Calculated properties

* FeCo4Al (C2/m), (101) surface: r²SCAN E$_{vac}$ − E$_F$ 4.8 eV
* VNiPt2 (Pmmn), (211) surface, no spin: r²SCAN E$_{vac}$ − E$_F$ 5.1 eV
* Mn3Pd7 (C2/m), (10-1) surface: r²SCAN E$_{vac}$ − E$_F$ 4.4 eV
* Cu$_2$O$_4$Zn(111) (Fd$\bar{3}$m, no. 227), terminated by Zn over 3 O: r²SCAN E$_{vac}$ − E$_F$ 6.9 eV
* NiPaSn(100) (F$\bar{4}$3m, no. 216): r²SCAN E$_{vac}$ − E$_F$ 3.8 eV
* Ge$_2$IrLa(010) (Cmcm, no. 63), terminated by Ge over La: r²SCAN E$_{vac}$ − E$_F$ 4.4 eV
* ScTi5N6 (C2/m), (10-1) surface: r²SCAN E$_{vac}$ − E$_F$ 2.6 eV
* Cu$_5$Mg(100) (C2/m, no. 12), film 11.6 angstroms in thickness: WC E$_{vac}$ − E$_F$ 4.1 eV